r2SCAN run on Mg14AlSi (Amm2) finished: Drude plasma energy ħΩ_p = 5.07 eV, vF,rms = 7.62 ×10⁵ m/s, product of electrical resistivity ρ and carrier mean free path λ = 15.4 ×10⁻¹⁶ Ω m², smallest principal plasma frequency = 4.74 eV, Drude plasma energy (maximum over directions) = 5.36 eV, ρλ along the most favorable axis = 13.9 ×10⁻¹⁶ Ω m²
r2SCAN run on MgRh14Ir (P4/mmm, tetragonal) finished: Drude plasma energy ħΩ_p = 5.93 eV, vF,rms = 4.12 ×10⁵ m/s, product of electrical resistivity ρ and carrier mean free path λ = 6.47 ×10⁻¹⁶ Ω m², smallest principal plasma frequency = 5.50 eV, Drude plasma energy (maximum over directions) = 6.13 eV, ρλ along the most favorable axis = 6.21 ×10⁻¹⁶ Ω m²
r2SCAN run on La2Rh2Ga3 (C2/m, monoclinic) finished: Drude plasma energy ħΩ_p = 3.81 eV, vF,rms = 4.37 ×10⁵ m/s, product of electrical resistivity ρ and carrier mean free path λ = 16.3 ×10⁻¹⁶ Ω m², smallest principal plasma frequency = 3.17 eV, Drude plasma energy (maximum over directions) = 4.41 eV, ρλ along the most favorable axis = 12.4 ×10⁻¹⁶ Ω m²
r2SCAN run on Sc5HfRh4 (P4/mmm, tetragonal) finished: Drude plasma energy ħΩ_p = 3.57 eV, vF,rms = 4.01 ×10⁵ m/s, product of electrical resistivity ρ and carrier mean free path λ = 17.3 ×10⁻¹⁶ Ω m², smallest principal plasma frequency = 2.77 eV, Drude plasma energy (maximum over directions) = 3.91 eV, ρλ along the most favorable axis = 15.2 ×10⁻¹⁶ Ω m²
r2SCAN run on CuAgAl2 (P4/mmm, tetragonal) finished: Drude plasma energy ħΩ_p = 7.73 eV, vF,rms = 10.1 ×10⁵ m/s, product of electrical resistivity ρ and carrier mean free path λ = 8.88 ×10⁻¹⁶ Ω m², smallest principal plasma frequency = 7.71 eV, Drude plasma energy (maximum over directions) = 7.75 eV, ρλ along the most favorable axis = 8.82 ×10⁻¹⁶ Ω m²
r2SCAN run on platinum monoboride (PtB) (R-3m, rhombohedral) finished: Drude plasma energy ħΩ_p = 3.80 eV, vF,rms = 5.74 ×10⁵ m/s, product of electrical resistivity ρ and carrier mean free path λ = 23.4 ×10⁻¹⁶ Ω m², smallest principal plasma frequency = 2.38 eV, Drude plasma energy (maximum over directions) = 4.35 eV, ρλ along the most favorable axis = 19.4 ×10⁻¹⁶ Ω m²
r2SCAN run on YGa2Sb (P4/mmm, tetragonal) finished: Drude plasma energy ħΩ_p = 5.49 eV, vF,rms = 9.31 ×10⁵ m/s, product of electrical resistivity ρ and carrier mean free path λ = 15.8 ×10⁻¹⁶ Ω m², smallest principal plasma frequency = 5.42 eV, Drude plasma energy (maximum over directions) = 5.63 eV, ρλ along the most favorable axis = 14.9 ×10⁻¹⁶ Ω m²
r2SCAN run on MnCu5Al2 (P4/mmm, tetragonal) finished: Drude plasma energy ħΩ_p = 5.60 eV, vF,rms = 7.62 ×10⁵ m/s, product of electrical resistivity ρ and carrier mean free path λ = 12.8 ×10⁻¹⁶ Ω m², smallest principal plasma frequency = 3.89 eV, Drude plasma energy (maximum over directions) = 6.29 eV, ρλ along the most favorable axis = 10.2 ×10⁻¹⁶ Ω m²
r2SCAN run on ScNbB3 (Cmcm, orthorhombic) finished: Drude plasma energy ħΩ_p = 4.59 eV, vF,rms = 5.36 ×10⁵ m/s, product of electrical resistivity ρ and carrier mean free path λ = 13.2 ×10⁻¹⁶ Ω m², smallest principal plasma frequency = 3.68 eV, Drude plasma energy (maximum over directions) = 5.90 eV, ρλ along the most favorable axis = 7.98 ×10⁻¹⁶ Ω m²
r2SCAN run on tantalum digermanide (TaGe2) (I4/mmm, tetragonal) finished: Drude plasma energy ħΩ_p = 5.87 eV, vF,rms = 9.25 ×10⁵ m/s, product of electrical resistivity ρ and carrier mean free path λ = 13.7 ×10⁻¹⁶ Ω m², smallest principal plasma frequency = 4.89 eV, Drude plasma energy (maximum over directions) = 6.30 eV, ρλ along the most favorable axis = 12.3 ×10⁻¹⁶ Ω m²
r2SCAN run on Zr2MnIr3 (R-3m) finished: Drude plasma energy ħΩ_p = 2.79 eV, vF,rms = 2.43 ×10⁵ m/s, product of electrical resistivity ρ and carrier mean free path λ = 17.3 ×10⁻¹⁶ Ω m², smallest principal plasma frequency = 2.62 eV, Drude plasma energy (maximum over directions) = 3.09 eV, ρλ along the most favorable axis = 15.1 ×10⁻¹⁶ Ω m²
r2SCAN run on Y2Pt4InGa3 (P-4m2) finished: Drude plasma energy ħΩ_p = 4.52 eV, vF,rms = 5.64 ×10⁵ m/s, product of electrical resistivity ρ and carrier mean free path λ = 14.5 ×10⁻¹⁶ Ω m², smallest principal plasma frequency = 3.71 eV, Drude plasma energy (maximum over directions) = 4.88 eV, ρλ along the most favorable axis = 12.4 ×10⁻¹⁶ Ω m²